Task: estimate the r²SCAN result for PdPtCd2 in P4/mmm.
Answer: volume of the unit cell (4 atoms) 67.80 Å³

Q: What does r²SCAN give for Nb2PdS5 in C2/m?
A: The conventional cell volume (32 atoms) is 616.6 Å³.